Crystal; Space group; Theory; Result
W4SiB4H; Imm2, no. 44; r2SCAN; "conventional cell volume 196.8 Å³; number of atoms in the cell 20"
HfTa2Mo3C6; Pm, no. 6; PBEsol; "conventional cell volume 129.0 Å³; number of formula units Z 1"